With DFT (r2SCAN), we obtain for SrAl2As2O7 (space group R32, no. 155) (300 K) a frequency below which heat is carried (50%) of 61 cm-1 and a frequency below which heat is carried (90%) of 157 cm-1.

With DFT (r2SCAN), we obtain for the HfCoAuZn (100) surface (space group I-4m2, no. 119) a surface energy of 1.85 J/m2.

Calculations on SnVF2 (space group C2/m, no. 12) with r2SCAN+U+rVV10 yield a mean Bader charge (Sn) of 0.06 e, a mean Bader charge (V) of 1.60 e and a mean Bader charge (F) of -0.83 e.

With r2SCAN+rVV10, we obtain for FrCaBiCl6 (space group P312, no. 149) an energy of formation of -2.00 eV/atom.

With r2SCAN+rVV10 with HSE06 band edges, we obtain for a monoclinic molybdenum dioxide (10-1) contact to tin monosulfide (100) (remark: this method failed a lab check: a barrier's change between two metals on one substrate) an electron barrier of 1.22 eV and a hole barrier of 0.0124 eV.

Calculations on V5Si (space group Cmmm, no. 65) with DFT (r2SCAN) yield an elastic constant (C44) of 82.4 GPa, an elastic constant (C55) of 48.1 GPa and an elastic constant (C66) of 83.6 GPa.

Calculations on Ca4Au3 (space group R-3m) with DFT (r2SCAN) yield an energy of formation of -0.72 eV/atom.

Calculations on Ba2Cu4Te4O11Cl4 (space group P-1, no. 2) with DFT (r2SCAN) yield a hole mass (at 12° from b) of 15 m_e.

Calculations on C18H14N4S3 (space group C2/c, no. 15) with hybrid DFT (HSE06) yield a computed band gap of 2.38 eV.

Calculations on PdCu6Zn2 (space group Immm, no. 71) with DFT (r2SCAN) yield a nearest neighbours (Cu–Cu) of 2.51 Å, a nearest neighbours (Cu–Zn) of 2.57 Å and a nearest neighbours (Pd–Cu) of 2.60 Å.

Calculations on In4SiS4 (space group Cc, no. 9) with r2SCAN+rVV10 yield a computed least direct gap of 1.08 eV.

With DFT (r2SCAN), we obtain for LiPm2IrO6 (space group P21/c) (remark: 4f levels left out) a computed band gap of 0.33 eV.